At the r²SCAN+rVV10 level, Ba2S2Se2Ta (I4/mmm) shows a number of 5p electrons per barium atom in filled states of 6.0, a normalized first moment of the occupied Ba 5p projected density of states about E_F of -13.55 eV, a number of 5d electrons per tantalum atom in filled states of 3.9, a number of 4p electrons per selenium atom in filled states of 5.1, a normalized first moment of the occupied Se 4p projected density of states about E_F of -2.71 eV and a number of 3p electrons per sulfur atom in filled states of 4.8.

According to DFT (PBEsol), ordered Au4Sn0.5Si0.5 (P-42m) has a formation energy from the elements of 0.0 eV per atom.